{"compound": "Bi3Li2KS6", "space_group": "C2/m", "method": "r2SCAN + spin-orbit coupling", "r²SCAN energy gap with spin-orbit interaction [eV]": 1.05}
{"compound": "terbium arsenide (100)/diniobium carbide (201) interface", "method": "r2SCAN+rVV10", "work of separation (WoS) [J/m2]": 2.06, "shortest nearest-neighbor distance across the interface [Å]": 2.17}
{"compound": "calcite-type vanadium(III) borate", "space_group": "R-3c", "system": "start: r²SCAN", "method": "spin-polarised G0W0@r2SCAN (with r2SCAN+U's spin-orbit coupling added)", "conduction band edge spin splitting (r2SCAN+G0W0 with SOC) [eV]": 1.32, "spin-orbit-corrected offset of the lowest empty d level above E_C in single-shot GW starting from r2SCAN [eV]": 0.00}
{"compound": "Zn8AgMg3", "space_group": "P3m1", "method": "DFT-r2SCAN", "principal component of the electric field gradient at the silver site [×10²¹ V/m²]": 1.88, "EFG asymmetry parameter η at the Ag site": 0.00}
{"compound": "ThRuAlH2", "space_group": "P63/mmc", "system": "(11-24) surface", "method": "DFT-r2SCAN", "surface formation energy [J/m2]": 1.31}
{"compound": "ScGa2AlN4", "space_group": "P3m1", "method": "DFT-r2SCAN", "E_form [eV per atom]": -1.18}
{"compound": "CuNiYLa", "space_group": "F-43m", "method": "DFT-r2SCAN", "small-sphere absorption in water over the 400–700 nm range [μm²/μm³]": 19, "small-sphere absorption in water over the 700–1350 nm range [μm²/μm³]": 8.8}
{"compound": "L12 AlCu3", "method": "DFT-r2SCAN", "E_form [eV per atom]": -0.19, "observed": "AlCu3 (phase not stated): formation enthalpy -16.8 kcal/mol (298 K)"}
{"compound": "Zn3CaRb2F12", "space_group": "R-3m", "method": "DFT-r2SCAN", "Curie temperature [K]": 170, "mean-field transition temperature T_MF [K]": 352, "paramagnetic Curie–Weiss temperature [K]": 228, "magnon band width [meV]": 1910}
{"compound": "LaAlO3 (lanthanum aluminum oxide)", "space_group": "Cmcm", "system": "V_O, 8f (0, 0.31, 0.09)", "method": "DFT-HSE06", "E(2+/+) - E_VBM [eV]": 2.83, "E_CBM - E(2+/+) [eV]": 3.26, "E(+/0) - E_VBM [eV]": 3.78, "donor ionization energy (+/0) [eV]": 2.30, "acceptor ionization energy (0/-) [eV]": 5.82, "E_CBM - E(0/-) [eV]": 0.27}
{"compound": "NaSi (sodium monosilicide)", "space_group": "C2/c", "method": "HSE06 + spin-orbit coupling", "intrinsic conductivity normalised by the scattering time τ along the axis of highest σ at 900 K [×10¹⁸ per Ω m s]": 0.00091, "intrinsic conductivity per relaxation time σ/τ at 900 K along the second most conductive axis [×10¹⁸ per Ω m s]": 0.00059, "undoped electrical conductivity over relaxation time along the third principal axis at 900 K [×10¹⁸ per Ω m s]": 0.00030}
{"compound": "Zn4CoY", "space_group": "F-43m", "method": "DFT-r2SCAN", "average volume of yttrium atoms by Bader partitioning [Å3]": 14.7, "average volume of cobalt atoms by Bader partitioning [Å3]": 17.1, "average volume of zinc atoms by Bader partitioning [Å3]": 15.3}